In the lab, BeO (P63mc) shows a transverse speed of sound of 7.345 km/s (bromellite, polycrystal, 298 K, ultrasonic interferometry) and a Debye temperature of 1173 K. Calculations on wurtzite beryllium oxide (P6_3mc, No. 186) with r²SCAN yield a polycrystalline transverse sound velocity of 7.385 km/s and an elastic Debye temperature θ_D of 1276 K. With EAM (force field), we obtain for FePd2PtNi4 (Pm, No. 6) a polycrystalline transverse sound velocity of 2.119 km/s and an elastic Debye temperature θ_D of 307.0 K. Calculations on SrMg2Te3 (P-3m1, No. 164) with PBEsol yield a polycrystalline transverse sound velocity of 2.295 km/s and an elastic Debye temperature θ_D of 247.1 K. Calculations on Pb2Si3Ge3 (Cm, No. 8) with PET-OMAD-S (machine-learned potential) yield a polycrystalline transverse sound velocity of 2.103 km/s and an elastic Debye temperature θ_D of 237.7 K. With PBEsol, we obtain for Sr2LaNbO6 (C2/m, No. 12) a polycrystalline transverse sound velocity of 2.871 km/s and an elastic Debye temperature θ_D of 390.2 K. Calculations on LiHTe (P21/m) with r²SCAN (remark: doubtful: it relaxed to a cell whose proportions differ from the given one's by over 8%) yield a polycrystalline transverse sound velocity of 1.419 km/s and an elastic Debye temperature θ_D of 170.5 K. With PET-OMat-S (machine-learned potential), we obtain for Fe2InPb (Imm2) a polycrystalline transverse sound velocity of 1.927 km/s and an elastic Debye temperature θ_D of 240.2 K. With MACE-MPA-0 (machine-learned potential), we obtain for Nd2Ir3Pt (R-3m, No. 166) a polycrystalline transverse sound velocity of 1.892 km/s and an elastic Debye temperature θ_D of 236.4 K. Calculations on InGa2AlP4 (I-4) with PBEsol yield a polycrystalline transverse sound velocity of 3.377 km/s and an elastic Debye temperature θ_D of 402.8 K. Calculations on YNaSSe (Cmmm, No. 65) with PBEsol yield a polycrystalline transverse sound velocity of 2.898 km/s and an elastic Debye temperature θ_D of 335.4 K. Calculations on Pd4Ag2Au (C2) with PET-OMAD-S (machine-learned potential) yield a polycrystalline transverse sound velocity of 1.908 km/s and an elastic Debye temperature θ_D of 257.1 K. Calculations on SrCaMo2O8 (I-4, No. 82) with PBEsol yield a polycrystalline transverse sound velocity of 2.749 km/s and an elastic Debye temperature θ_D of 383.5 K. Calculations on Y2Cu3AlGa (Cm, No. 8) with r²SCAN yield a polycrystalline transverse sound velocity of 2.587 km/s and an elastic Debye temperature θ_D of 328.2 K. With PBEsol, we obtain for AlMnNi2C (P4/mmm, No. 123) a polycrystalline transverse sound velocity of 4.224 km/s and an elastic Debye temperature θ_D of 643.4 K. Calculations on CsKNa2C4 (Pmm2, No. 25) with PBEsol yield a polycrystalline transverse sound velocity of 1.677 km/s and an elastic Debye temperature θ_D of 202.5 K. With SOGGA, we obtain for RbVOBr2Cl2 (C2, No. 5) a polycrystalline transverse sound velocity of 1.073 km/s and an elastic Debye temperature θ_D of 118.3 K. Calculations on CaFeIrGe2 (F222, No. 22) (F222 configuration) with PET-OMat-S (machine-learned potential) yield a polycrystalline transverse sound velocity of 2.577 km/s and an elastic Debye temperature θ_D of 328.7 K. Calculations on ZrTiB (Cm, No. 8) with r²SCAN yield a polycrystalline transverse sound velocity of 3.795 km/s and an elastic Debye temperature θ_D of 508.2 K.